Computed values

## Pb$_2$YSbO$_6$ (Fm$\bar{3}$m, #225), with the lattice vectors of Ba$_2$YSbO$_6$
HSE06 results
remark: doubtful: the k-mesh, or the interpolation on it, may be too coarse
onset of strong absorption (10 per μm): 4.464 eV